Calculated properties

TmNiO3 (space group Pnma, No. 62)
functional: r2SCAN+U
avg. Bader vol. (Tm): 11.5 Å³
avg. Bader vol. (Ni): 7.3 Å³
avg. Bader vol. (O): 10.9 Å³

CaMgTaN3 (space group P21/m)
functional: r2SCAN
Mg quadrupolar coupling constant CQ (absolute value): 8.10 MHz
highest nuclear quadrupole resonance frequency of magnesium: 2.43 MHz
Vzz(Ta): 9.04 ×10²¹ V/m²
Ta quadrupolar asymmetry parameter ηQ: 0.65
Ta quadrupolar coupling constant CQ (absolute value): 693 MHz
highest nuclear quadrupole resonance frequency of tantalum: 142 MHz

Cs3K2CuSb2 (space group R-3m, No. 166)
functional: r2SCAN+rVV10
splitting of the top two valence bands: 0.00 eV

CoAl2O4 (space group Fd-3m), start: r²SCAN
functional: spin-polarised G₀W₀@r2SCAN (with r2SCAN+U's spin-orbit coupling added)
G0W0 quasiparticle band gap including spin-orbit coupling (r2SCAN starting point): 5.02 eV
energy separation between spin-up and spin-down conduction band minima from single-shot GW on r2SCAN with SOC: 0.00 eV
position of the lowest empty d state relative to the CBM from r²SCAN-based G₀W₀ with spin-orbit coupling: 0.08 eV

Fm-3m Ir(111) on P42/nmc HfO2(101)
functional: r2SCAN+rVV10
minimum distance across the interface d_min: 2.09 Å
interface dipole: 0.52 eV

Ti6BN3 (space group P21/m)
functional: r2SCAN
avg. Bader vol. (Ti): 10.7 Å³
avg. Bader vol. (B): 14.8 Å³
avg. Bader vol. (N): 11.6 Å³

K2TeS3 (space group Cc, No. 9), using the Ag2TeS3 cell parameters
functional: PBEsol
low-frequency dielectric constant: 17.5

Rb2Mn2C12O12·2H2O (space group P2_1/c, No. 14)
functional: r2SCAN+rVV10
electron effective mass me* at 17° from c: 33 mₑ
electron effective mass at 17° from the normal to the bc plane: 45 mₑ

ScInS2 (space group P63/mmc)
functional: PBEsol
Voigt–Reuss–Hill shear modulus: 33.37 GPa
Hill Young's modulus EH: 83.14 GPa
ΔE relative to R3m: -14.76 meV per atom
Poisson's ratio (Voigt–Reuss–Hill average): 0.246
vL (polycrystal): 4.775 km s⁻¹

Nd2Mn3Cu9As7 (space group P-6, No. 174)
functional: r2SCAN
interband ε2 at 3 eV: 15
interband ε2 at 5 eV: 8.2

Y2Co3Si (space group R-3m, No. 166)
functional: r2SCAN
D_calc: 6.78 g/cm3
formation energy with respect to competing phases: 123 meV per atom
energy of cohesion: 4.82 eV atom⁻¹
DOS at the Fermi level: 0.43 per eV per atom

Rb2MnIr3O12 (space group R-3m, No. 166), 193Ir Mössbauer spectroscopy
functional: r2SCAN
Ir Mössbauer isomer shift with respect to iridium metal: 0.65 mm/s

ZnFeRhO4 (space group Imma, No. 74)
functional: r2SCAN+U and HSE06
highest polar longitudinal optical phonon frequency: 653 1/cm

RbScO2 (space group P6_3/mmc, No. 194)
functional: r2SCAN
D_calc: 4.61 g/cm3
formation energy with respect to competing phases: -25 meV per atom
energy of cohesion: 5.54 eV atom⁻¹

Zr2NiRuSb2 (space group I-42d), holes
functional: HSE06 with spin–orbit coupling
largest ratio of power factor to scattering time at room temperature: 21 ×10¹⁰ W/(m K² s)
largest ratio of power factor to scattering time at 600 K: 53 ×10¹⁰ W/(m K² s)
largest ratio of power factor to scattering time at 900 K: 76 ×10¹⁰ W/(m K² s)

Zr2Ge (space group I4/mmm)
functional: optPBE-vdW
computed energy band gap: 0.00 eV